MnTlF6 (space group R-3); r²SCAN+rVV10 (remark: another spin order may be lower); total magnetic moment per formula unit: 4.0 μB
AuAgBr2Cl2 (space group P21/c); rev-vdW-DF2; magnetic moment per formula unit: 0.00 μB
Au2TiSc (space group P4/mmm); r²SCAN+rVV10 (remark: another spin order may be lower); net moment: 1.47 μB/formula unit
Co3Ti3Si2Ge (space group P-6); LDA (VWN); net magnetic moment: 0.00 μB/formula unit
AgSbP2S6 (space group P-31c); r²SCAN+rVV10; magnetic moment: 0.00 μB/formula unit
Ti4Ir2Co (space group R-3m); DFT-r2SCAN (remark: another spin order may be lower); total spin moment: 1.03 μB/formula unit
GaCo2Fe (space group Fm-3m); rSCAN; magnetic moment: 5.17 μB/formula unit
Fe2Mn5 (space group C2/c); DFT-r2SCAN; total magnetic moment per formula unit: 0.00 μB
VF5 (space group P-4); r²SCAN+rVV10; total magnetic moment per formula unit: 0.00 μB
BaFe2Se3 (space group Pnma); BLYP (remark: in its own antiferromagnetic order); total spin moment per formula unit: 0.00 μB
MoCs2I6 (space group P-3m1); DFT-PBEsol (remark: another spin order may be lower); net magnetic moment: 2.00 μB/formula unit
Ti2Fe2O7 (space group C2/m); PBE+U; net magnetic moment: 0.00 μB/formula unit
AlLi5Ge2 (space group P-6m2); DFT-PBE; total spin moment per formula unit: 0.00 μB
ScBe2SbO6 (space group R-3); DFT-r2SCAN; net moment per formula unit: 0.00 μB
BaTiO3 (space group I-43m); DFT-r2SCAN; magnetic moment: 0.00 μB/formula unit
LiMn4Ni3O12 (space group R-3); PBE+U (remark: another spin order may be lower); net moment m per formula unit: 17.0 μ_B
MoCo2Pt (space group I4/mmm); DFT-PBEsol (remark: another spin order may be lower); total spin moment: 0.96 μB per formula unit
CoRhCaP2 (space group I-4m2); DFT-r2SCAN (remark: other calculations of this phase find no net moment); net moment m per formula unit: 1.05 μ_B
NiCo2ZrB2 (space group Cmmm); DFT-r2SCAN (remark: the magnetic order is undecided); net magnetic moment: 0.31 μB/formula unit
Co3Mn2Th (space group P6/mmm); DFT-r2SCAN; magnetic moment: 10.40 μB/formula unit
SnMg22Te24 (space group Amm2); r²SCAN+rVV10; total magnetic moment: 0.00 μB per formula unit
Al2Ni5Fe4Ta (space group P4/mmm); DFT-PBE (remark: another spin order may be lower); total magnetic moment per formula unit: 8.32 μB
CoSnO2 (space group Pmmm); MS2; total magnetic moment per formula unit: 0.00 μB
Y3PtAl3Ge2 (space group P-62m); DFT-r2SCAN; total spin moment per formula unit: 0.00 μB